First-principles data

RbCuAu4 in Cmmm by r2SCAN => unit cell volume (12 atoms) 251.2 Å³
Na2GeO3 in Cmc21 by SevenNet-l3i5 (machine-learned potential) => unit-cell volume (24 atoms) 346.0 Å³
In8Al2AsPSb8 in C222 by r2SCAN => volume of the conventional unit cell 1292 Å³, number of formula units Z 2, volume per atom 32.30 Å³
BaMgLa2O5 in Immm by r2SCAN => volume of the unit cell 280.3 Å³, number of atoms in the cell 18
Na3CrO7 in Cmm2 by PBE => cell volume (Z = 2) 379.7 Å³
vanadium monoselenide (VSe) in P63/mmc by PBEsol => unit-cell volume 67.01 Å³, number of atoms in the cell 4, volume per atom 16.75 Å³
PbY2O2 in I4/mmm by r2SCAN => cell volume (Z = 2) 206.4 Å³
Li2I3 in R-3c by PBEsol => conventional cell volume (hexagonal axes, Z = 6) 863.3 Å³
In3Se2 in R-3m by r2SCAN+rVV10 => cell volume V (hexagonal axes, Z = 3) 409.6 Å³
L12 Au3Cu by r2SCAN => cell volume 64.59 Å³, number of atoms in the cell 4
Sc3SbTe3 in P21/m by r2SCAN+rVV10 => unit cell volume 401.1 Å³, number of formula units Z 2
HfZrTiN3 in P3m1 by PBE => unit cell volume (Z = 1) 67.04 Å³, volume per atom 11.17 Å³